First-principles data

1. Na3Sc2NpS6 in No. 12: r2SCAN conduction-band density-of-states effective mass 1.4 m_0, effective density of states in the conduction band at 300 K 4.3e+19 cm⁻³, energy offset of the next same-spin conduction band 0.03 eV, valence-band hole effective mass 7.8 m_0, valence-band density-of-states effective mass 7.0 m_0, effective density of states for holes at T = 300 K 4.7e+20 cm⁻³
2. caesium hypophosphite (CsH2PO2) in No. 62: r2SCAN conduction-band density-of-states effective mass 2.7 m_0, effective density of states in the conduction band at 300 K 1.1e+20 cm⁻³, energy separation between the two lowest conduction bands 0.00 eV, valence-band hole effective mass 6.9 m_0, valence-band density-of-states effective mass 11 m_0, effective density of states for holes at T = 300 K 9.5e+20 cm⁻³
3. CsRbV2O6 in No. 15: r2SCAN conduction-band density-of-states effective mass 3.5 m_0, effective density of states in the conduction band at 300 K 1.6e+20 cm⁻³, energy separation between the two lowest conduction bands 0.06 eV, valence-band hole effective mass 16 m_0, valence-band density-of-states effective mass 14 m_0, effective density of states for holes at T = 300 K 1.4e+21 cm⁻³
4. K2PbAs2O7 in No. 155: r2SCAN conduction-band density-of-states effective mass 0.52 m_0, effective density of states in the conduction band at 300 K 9.3e+18 cm⁻³, energy separation between the two lowest conduction bands 1.44 eV, valence-band hole effective mass 2.1 m_0, valence-band density-of-states effective mass 3.1 m_0, effective density of states for holes at T = 300 K 1.4e+20 cm⁻³
5. MnV2Se4 in No. 12: r2SCAN conduction-band density-of-states effective mass 4.0 m_0, effective density of states in the conduction band at 300 K 2e+20 cm⁻³, energy offset of the next same-spin conduction band 0.03 eV, valence-band hole effective mass 2.4 m_0, valence-band density-of-states effective mass 3.4 m_0, effective density of states for holes at T = 300 K 1.6e+20 cm⁻³
6. KCdPdCl6 in No. 5: r2SCAN+rVV10 conduction-band density-of-states effective mass 10 m_0, effective density of states in the conduction band at 300 K 8.2e+20 cm⁻³, energy offset of the next same-spin conduction band 0.08 eV, valence-band hole effective mass 43 m_0, valence-band density-of-states effective mass 14 m_0, effective density of states for holes at T = 300 K 1.3e+21 cm⁻³
7. C4H14O8P2Zn in No. 15: r2SCAN+rVV10 conduction-band density-of-states effective mass 1.2 m_0, effective density of states in the conduction band at 300 K 3.2e+19 cm⁻³, energy separation between the two lowest conduction bands 1.12 eV, valence-band hole effective mass 1.8 m_0, valence-band density-of-states effective mass 9.7 m_0, effective density of states for holes at T = 300 K 7.5e+20 cm⁻³
8. Cs2KScF6 in No. 225: r2SCAN conduction-band density-of-states effective mass 20 m_0, effective density of states in the conduction band at 300 K 2.2e+21 cm⁻³, energy separation between the two lowest conduction bands 0.00 eV, valence-band hole effective mass 15 m_0, valence-band density-of-states effective mass 34 m_0, effective density of states for holes at T = 300 K 4.9e+21 cm⁻³
9. C8H24N4O20P4 in No. 2: r2SCAN+rVV10 conduction-band density-of-states effective mass 8.7 m_0, effective density of states in the conduction band at 300 K 6.4e+20 cm⁻³, energy separation between the two lowest conduction bands 0.03 eV, valence-band density-of-states effective mass 15 m_0, effective density of states for holes at T = 300 K 1.4e+21 cm⁻³, E(VB) − E(VB−1) 0.08 eV
10. MoF5 in C2/c: r2SCAN+U+rVV10 conduction-band density-of-states effective mass 11 m_0, effective density of states in the conduction band at 300 K 8.7e+20 cm⁻³, energy offset of the next same-spin conduction band 0.35 eV, separation between Ec↑ and Ec↓ 0.54 eV, valence-band hole effective mass 13 m_0, valence-band density-of-states effective mass 13 m_0
11. V2OF5 in No. 1: r2SCAN+U conduction-band density-of-states effective mass 6.5 m_0, effective density of states in the conduction band at 300 K 4.1e+20 cm⁻³, energy offset of the next same-spin conduction band 0.02 eV, separation between Ec↑ and Ec↓ 1.06 eV, valence-band hole effective mass 14 m_0, valence-band density-of-states effective mass 9.6 m_0
12. Ca2AgZnF8 in No. 2: r2SCAN conduction-band density-of-states effective mass 14 m_0, effective density of states in the conduction band at 300 K 1.3e+21 cm⁻³, energy offset of the next same-spin conduction band 3.45 eV, separation between Ec↑ and Ec↓ 3.43 eV, valence-band hole effective mass 11 m_0, valence-band density-of-states effective mass 11 m_0
13. Rb2MnSnI6 in No. 148: r2SCAN+U+rVV10 conduction-band density-of-states effective mass 0.72 m_0, effective density of states in the conduction band at 300 K 1.5e+19 cm⁻³, energy offset of the next same-spin conduction band 0.50 eV, valence-band hole effective mass 1.9 m_0, valence-band density-of-states effective mass 2.7 m_0, effective density of states for holes at T = 300 K 1.1e+20 cm⁻³
14. K3AgMn2Br8 in No. 164: r2SCAN+U+rVV10 conduction-band density-of-states effective mass 0.46 m_0, effective density of states in the conduction band at 300 K 7.8e+18 cm⁻³, energy offset of the next same-spin conduction band 0.64 eV, valence-band hole effective mass 1.9 m_0, valence-band density-of-states effective mass 3.5 m_0, effective density of states for holes at T = 300 K 1.7e+20 cm⁻³
15. Na2HgO2 in No. 139: r2SCAN conduction-band density-of-states effective mass 2.9 m_0, effective density of states in the conduction band at 300 K 1.3e+20 cm⁻³, energy separation between the two lowest conduction bands 2.20 eV, valence-band hole effective mass 3.1 m_0, valence-band density-of-states effective mass 8.4 m_0, effective density of states for holes at T = 300 K 6.1e+20 cm⁻³
16. Sc3SBr7 in No. 156: r2SCAN+rVV10 conduction-band density-of-states effective mass 6.7 m_0, effective density of states in the conduction band at 300 K 4.4e+20 cm⁻³, energy separation between the two lowest conduction bands 0.00 eV, valence-band hole effective mass 1.6 m_0, valence-band density-of-states effective mass 4.0 m_0, effective density of states for holes at T = 300 K 2e+20 cm⁻³
17. C11H13N3O9Zn in No. 2: r2SCAN+rVV10 conduction-band density-of-states effective mass 6.3 m_0, effective density of states in the conduction band at 300 K 4e+20 cm⁻³, energy separation between the two lowest conduction bands 0.11 eV, valence-band density-of-states effective mass 17 m_0, effective density of states for holes at T = 300 K 1.8e+21 cm⁻³, E(VB) − E(VB−1) 0.00 eV
18. LiAgZrF6 in No. 163: r2SCAN conduction-band density-of-states effective mass 0.76 m_0, effective density of states in the conduction band at 300 K 1.7e+19 cm⁻³, energy separation between the two lowest conduction bands 0.70 eV, valence-band hole effective mass 13 m_0, valence-band density-of-states effective mass 18 m_0, effective density of states for holes at T = 300 K 2e+21 cm⁻³
19. K3NaCr2Br9 in No. 164: r2SCAN+U+rVV10 conduction-band density-of-states effective mass 0.59 m_0, effective density of states in the conduction band at 300 K 1.1e+19 cm⁻³, energy offset of the next same-spin conduction band 0.19 eV, separation between Ec↑ and Ec↓ 2.34 eV, valence-band hole effective mass 2.1 m_0, valence-band density-of-states effective mass 3.7 m_0
20. Y2VO4(PO4) in I-4m2: r2SCAN conduction-band density-of-states effective mass 1.9 m_0, effective density of states in the conduction band at 300 K 6.8e+19 cm⁻³, energy separation between the two lowest conduction bands 0.31 eV, valence-band hole effective mass 5.0 m_0, valence-band density-of-states effective mass 5.7 m_0, effective density of states for holes at T = 300 K 3.4e+20 cm⁻³
21. Rb2KNa3Br6 in No. 12: r2SCAN+rVV10 conduction-band density-of-states effective mass 0.36 m_0, effective density of states in the conduction band at 300 K 5.3e+18 cm⁻³, energy separation between the two lowest conduction bands 1.39 eV, valence-band hole effective mass 3.4 m_0, valence-band density-of-states effective mass 4.4 m_0, effective density of states for holes at T = 300 K 2.3e+20 cm⁻³
22. Li2SrPbO4 in I-42m: r2SCAN conduction-band density-of-states effective mass 0.58 m_0, effective density of states in the conduction band at 300 K 1.1e+19 cm⁻³, energy separation between the two lowest conduction bands 4.11 eV, valence-band hole effective mass 2.8 m_0, valence-band density-of-states effective mass 5.3 m_0, effective density of states for holes at T = 300 K 3e+20 cm⁻³
23. Th(SO4)2·9H2O in No. 11: r2SCAN+rVV10 conduction-band density-of-states effective mass 23 m_0, effective density of states in the conduction band at 300 K 2.8e+21 cm⁻³, energy separation between the two lowest conduction bands 0.00 eV, valence-band hole effective mass 21 m_0, valence-band density-of-states effective mass 13 m_0, effective density of states for holes at T = 300 K 1.1e+21 cm⁻³
24. BaAgHgF6 in P1: r2SCAN conduction-band density-of-states effective mass 14 m_0, effective density of states in the conduction band at 300 K 1.3e+21 cm⁻³, energy offset of the next same-spin conduction band 1.55 eV, separation between Ec↑ and Ec↓ 1.57 eV, valence-band hole effective mass 34 m_0, valence-band density-of-states effective mass 20 m_0